Calculated properties

Within DFT-r2SCAN, CaCo2B2N [I4/mmm] is found to have a highest NQR line (N) of 0.320 MHz.